DFT results

In2MgSe2S2 [R-3m, #166], (0001) facet, Se termination above In
functional: r²SCAN+rVV10
specific surface energy: 0.13 J m-2

Mg3CdTe4 (magnesium cadmium telluride) [P-4m2, #115]
functional: r²SCAN+rVV10
bulk modulus B_0: 40 GPa

intermetallic Zn2GaAl3 [P6_3/mmc, #194]
functional: optB86b-vdW
magnetization M: 0.00 μ_B/atom

Mg3MnO8B2 [C2/m, #12], at 300 kelvin
functional: r²SCAN+U
median MFP of heat-carrying phonons: 38 nm
median v_g of heat-carrying phonons: 4.5 km/s
median phonon lifetime (heat-carrying modes): 7.6 ps

melilite-type Ga2Ca2GeO7
functional: r2SCAN
heat of formation: -2.48 eV/atom

Tl3Y2BiS6 (thallium yttrium bismuth sulfide) [C2/m, #12]
functional: r²SCAN+rVV10
computed E_g^dir: 2.06 eV
computed E_gap with SO coupling: 0.90 eV

Fe7Al12 [P-1]
functional: r2SCAN
average volume per atom: 13.6 A^3/atom

intermetallic Zr2BeAl3 [P6_3/mmc, #194]
functional: isotropic Eliashberg theory in r²SCAN
T_c (iso. Eliashberg, r2SCAN): 0.0 K